Calculated properties

[DFT-r2SCAN] Hf2Ga5 (space group P4/mbm): shortest Ga–Ga bond length = 2.80 angstrom, first-neighbor distance r(Hf–Ga) = 2.82 angstrom
[DFT-r2SCAN] NiAs-type PtPb: shortest Pt–Pt bond length = 2.76 angstrom, first-neighbor distance r(Pt–Pb) = 2.85 angstrom
[DFT-r2SCAN] trigonal Ti5Cr7 (space group P-3m1): shortest Cr–Cr bond length = 2.37 angstrom, first-neighbor distance r(Ti–Cr) = 2.53 angstrom, shortest Ti–Ti bond length = 2.87 angstrom
[r²SCAN+rVV10] monoclinic Rb5BrCl4 (space group C2/m): first-neighbor distance r(Rb–Cl) = 3.26 angstrom, first-neighbor distance r(Rb–Br) = 3.37 angstrom